Computed values

crystal	symmetry	functional	bulk modulus B_0 [GPa]
Ga₂Ru₂V₃	#166	DFT (r2SCAN)	195